With r2SCAN+rVV10, we obtain for P42/mnm V8N(100) on Ia-3 Gd2O3(110) (remark: this method failed a lab check: work of separation) a work of separation of 1.99 J/m². Calculations on a film of cubic Th(100) on cubic YSe(100) with r2SCAN+rVV10 yield a work of separation of 1.33 J/m², a shortest distance across of 2.99 Å and a contact potential of 0.70 eV. With r2SCAN+rVV10, we obtain for Fm-3m Pd(111) on Pm-3n W(100), fit 4 a work of separation of 5.38 J/m², a shortest distance across of 2.46 Å and a contact potential of 0.160 eV. With r2SCAN+rVV10, we obtain for I41/amd Sn(110) on R3m Sb2TeSe2(0001) (remark: this method failed a lab check: work of separation) a work of separation of 0.38 J/m².